Computed values

Crystal  Space group  Functional  Result
Ti3AlB4  Pmmm  r2SCAN+rVV10  unit cell volume 81.68 Å³; number of formula units Z 1; volume per atom 10.21 Å³
trigonal Pt4 S6 Se4 Ta1  No. 156  r2SCAN+rVV10  volume of the conventional unit cell (15 atoms) 304.1 Å³; volume per atom 20.27 Å³
YPt3P  I4mm  r²SCAN  unit cell volume 173.2 Å³; number of formula units Z 2; volume per atom 17.32 Å³
rhombohedral In7 P6 Sb1  No. 160  r²SCAN  unit cell volume (hexagonal axes) 1133 Å³; number of atoms in the cell 42
Ga5N2P3  Imm2  MACE-MPA-0 (machine-learned potential)  cell volume V 336.3 Å³; number of atoms in the cell 20
Pb4Hg2Se5Te  P-3m1  PET-OMat-S (machine-learned potential)  conventional cell volume 347.9 Å³; number of atoms in the cell 12
tetragonal Hg1 Rb2 Sn1 Te4  No. 121  PET-OMAD-S (machine-learned potential)  volume of the conventional unit cell (16 atoms) 560.4 Å³
monoclinic La2 Nb2 O9 Si1  No. 12  SevenNet-l3i5+D3(BJ) (machine-learned potential)  cell volume (Z = 4) 735.9 Å³
low-temperature Li3AsO4  -  r²SCAN  unit cell volume (Z = 2) 165.8 Å³
hexagonal P1 Sn3 Ti5  No. 193  r²SCAN  unit-cell volume 320.0 Å³; number of formula units Z 2; volume per atom 17.78 Å³
tetragonal Ag1 Cr1 Li1 O4  No. 82  revTPSS  cell volume V (14 atoms) 207.3 Å³
cubic perovskite SrNbO3  No. 221  GGA-PBE  unit cell volume 66.71 Å³; number of atoms in the cell 5